{"compound": "BaPdInGa", "space_group": "R3m", "method": "r2SCAN", "energy above the convex hull [meV per atom]": 100, "crystal binding energy relative to isolated atoms [eV/atom]": 3.45, "total density of states (TDOS) at E_F [per eV per atom]": 0.76, "unrenormalized Sommerfeld coefficient γ_0 [mJ/(mol K²)]": 7.16, "crystal density [g/cm3]": 6.58}
{"compound": "triclinic AgPtF₆", "space_group": "P1̄", "method": "r2SCAN", "C_V at 50 K [J/(mol K)]": 44.8, "C_V at 100 K [J/(mol K)]": 89.6, "C_V at 200 K [J/(mol K)]": 141.6, "C_V at 298 K [J/(mol K)]": 165.6, "C_V at 600 K [J/(mol K)]": 189.6, "C_V at 1000 K [J/(mol K)]": 196.0}
{"compound": "MgF2", "space_group": "Pbcn", "method": "r2SCAN", "vibrational contribution to the entropy at 50 K [J/(mol K)]": 1.5, "vibrational contribution to the entropy at 100 K [J/(mol K)]": 9.6, "vibrational contribution to the entropy at 200 K [J/(mol K)]": 33.6, "vibrational contribution to the entropy at 298 K [J/(mol K)]": 55.2, "vibrational contribution to the entropy at 600 K [J/(mol K)]": 101.7, "vibrational contribution to the entropy at 1000 K [J/(mol K)]": 138.6, "measured": "MgF2 (rutile, P42/mnm): standard entropy 57.2 J/(mol K) (298 K)"}
{"compound": "half-Heusler ZrCoSn", "method": "r2SCAN", "energy above the convex hull [meV per atom]": 38, "crystal binding energy relative to isolated atoms [eV/atom]": 4.98, "total density of states (TDOS) at E_F [per eV per atom]": 1.01, "unrenormalized Sommerfeld coefficient γ_0 [mJ/(mol K²)]": 7.11, "crystal density [g/cm3]": 7.65, "formation energy with SOC [eV/atom]": -0.426}